Computed values

## cubic In2O3 (110) on top of orthorhombic BaI2 (101)
r²SCAN+rVV10 results
work of separation: 0.76 J/m²
shortest distance across: 2.59 Å
interface dipole: -0.29 eV

## tetragonal BaTiO3 (100) on top of cubic SrTiO3 (100)
r²SCAN+rVV10 results
work of separation: 2.75 J/m²
shortest distance across: 2.02 Å

## I-42d ZnSnAs2(100) on C2/m Al2O3(100)
r²SCAN+rVV10 results
work of separation: 0.34 J/m²
shortest distance across: 2.19 Å
interface dipole: 0.41 eV

## cubic NiAl (110) on top of hexagonal Ru (10-10)
r²SCAN+rVV10 results
work of separation: 4.25 J/m²
shortest distance across: 2.27 Å
contact potential: 0.0467 eV